Crystal; Symmetry; Theory; Energy above hull [meV/atom]; Cohesive energy [eV/atom]; States at Fermi level [per eV per atom]; Unenhanced Sommerfeld coefficient [mJ/(mol K²)]; Density [g/cm³]
Y2CuZn7; P-4m2, No. 115; DFT (r2SCAN); 42; 2.57; 0.50; 11.8; 6.66